Calculated properties

When Cs2GaIO6 in #164 is calculated with r2SCAN+rVV10, the modulus of elasticity in shear is 16.6 GPa and the elastic modulus (E) is 43.7 GPa.

When Ti2AsO in #194 is calculated with DFT (PBE), the modulus of elasticity in shear is 79.1 GPa and the elastic modulus (E) is 204 GPa.

When Li2PbZrF8 in I-4 is calculated with r2SCAN meta-GGA, the modulus of elasticity in shear is 17 GPa and the elastic modulus (E) is 47 GPa.

We ran DFT (PBE) on WPt3 in #194 and found that its modulus of elasticity in shear is 104.7 GPa and its elastic modulus (E) is 279 GPa.

When LiCrSi2O6 in C2/c is calculated with r2SCAN meta-GGA, the modulus of elasticity in shear is 78 GPa and the elastic modulus (E) is 197 GPa.